{"compound": "Sc₃AlO", "space_group": "Pm3̄m", "method": "DFT-PBEsol", "logarithmic mean energy of the phonons that couple [meV]": 25.8, "product of λ and the phonons' mean square energy [meV²]": 309}